orthorhombic GaInN2 (Pmc2_1); r2SCAN; elastic constant (C44) 72.0 GPa; elastic constant (C55) 67.9 GPa; elastic constant (C66) 71.1 GPa
orthorhombic CuKNd2S4 (Cmcm); r2SCAN; elastic constant (C11) 111 GPa; elastic constant (C12) 31.6 GPa; elastic constant (C13) 23.9 GPa; elastic constant (C22) 75.8 GPa; elastic constant (C23) 38.6 GPa; elastic constant (C33) 96.8 GPa
KH3P2O6 (P21/c); r2SCAN; elastic constant (C11) 34.8 GPa; elastic constant (C12) 19.2 GPa; elastic constant (C13) 17.8 GPa; elastic constant (C22) 54.8 GPa; elastic constant (C23) 9.1 GPa; elastic constant (C33) 52.1 GPa
tetragonal BaIn2Ir2 (I4/mmm); r2SCAN; elastic constant (C11) 143 GPa; elastic constant (C12) 56.1 GPa; elastic constant (C13) 87.1 GPa; elastic constant (C33) 164 GPa; elastic constant (C44) 38.7 GPa; elastic constant (C66) 16.6 GPa
tetragonal FeIr2Zn (P4/mmm); r2SCAN; elastic constant (C11) 340 GPa; elastic constant (C12) 209 GPa; elastic constant (C13) 197 GPa; elastic constant (C33) 338 GPa; elastic constant (C44) 143 GPa; elastic constant (C66) 149 GPa
orthorhombic NiSi2 (Cmce); r2SCAN; elastic constant (C11) 280 GPa; elastic constant (C12) 98.1 GPa; elastic constant (C13) 100 GPa; elastic constant (C22) 296 GPa; elastic constant (C23) 108 GPa; elastic constant (C33) 298 GPa
orthorhombic MgY5Zn6 (Immm); r2SCAN; elastic constant (C44) 44.5 GPa; elastic constant (C55) 26.7 GPa; elastic constant (C66) 51.2 GPa
LaMg2Ge2 (P4/mmm); r2SCAN; elastic constant (C11) 128 GPa; elastic constant (C12) 43.0 GPa; elastic constant (C13) 22.3 GPa; elastic constant (C33) 160 GPa; elastic constant (C44) 40.4 GPa; elastic constant (C66) 57.7 GPa
orthorhombic IrNbPtTa (Pmmm); r2SCAN; elastic constant (C11) 486 GPa; elastic constant (C12) 183 GPa; elastic constant (C13) 184 GPa; elastic constant (C22) 361 GPa; elastic constant (C23) 259 GPa; elastic constant (C33) 362 GPa
triclinic F9KTe2 (P-1); r²SCAN+rVV10; elastic constant (C45) 2.5 GPa; elastic constant (C46) 3.1 GPa; elastic constant (C56) 3.2 GPa
AgMnPO4 (P-1); r²SCAN+U; elastic constant (C11) 90.7 GPa; elastic constant (C12) 64.8 GPa; elastic constant (C13) 60.5 GPa; elastic constant (C22) 213 GPa; elastic constant (C23) 103 GPa; elastic constant (C33) 162 GPa
tetragonal AgP2Pd7 (I4/mmm); r2SCAN; elastic constant (C11) 217 GPa; elastic constant (C12) 157 GPa; elastic constant (C13) 123 GPa; elastic constant (C33) 237 GPa; elastic constant (C44) 38.6 GPa; elastic constant (C66) 61.7 GPa